DFT results

crystal  space group  theory  states at the Fermi level [per eV per atom]
Y3Rh2Ge3  Cmcm  DFT-r2SCAN  0.41